{"compound": "LaPtIn4", "space_group": "Cmcm", "method": "r2SCAN meta-GGA", "incompressibility [GPa]": 77}
{"compound": "4H-SnS2", "space_group": "P63mc", "system": "sheet, 3 layers", "method": "PBE+D3(BJ)", "cleaving energy [J m-2]": 0.3}
{"compound": "AlF3 (aluminium trifluoride)", "space_group": "Fd-3m", "method": "r2SCAN+rVV10", "theoretical density [g/cm^3]": 2.51, "energy above the convex hull of competing phases [meV per atom]": 37, "atomisation energy per atom [eV atom⁻¹]": 5.47, "observed": "AlF3 (R-3c): cohesive energy 2067.5 kJ/mol, or 5.3571 eV per atom (298 K, standard enthalpy of atomisation); AlF3 (trigonal, R-3c): density 3.1 g/cm³"}
{"compound": "K3AcO3", "space_group": "Pm-3m", "method": "HSE06 under pressure (with r2SCAN's cells and pressures)", "derivative of the minimum direct HSE06 bandgap with respect to ln V [eV]": 1.05}
{"compound": "LiNiPd2", "space_group": "Cmmm", "method": "r2SCAN meta-GGA", "ΔE_f [eV atom⁻¹]": -0.2}
{"compound": "Cl2·2H2O", "space_group": "Cm", "method": "r2SCAN+D4", "theoretical density [g/cm^3]": 1.48, "energy above the convex hull of competing phases [meV per atom]": 23}
{"compound": "SrPd5", "space_group": "P6/mmm", "method": "r2SCAN meta-GGA", "theoretical density [g/cm^3]": 9.24, "atomisation energy per atom [eV atom⁻¹]": 4.10, "DOS at E_F [per eV per atom]": 0.87, "observed": "density 9.266 g/cm³ (Cu5Ca type)"}
{"compound": "Ta2V2Ni2C", "space_group": "I-4m2", "method": "DFT (PBE)", "maximum atom-resolved spin moment [μ_B]": 0.000}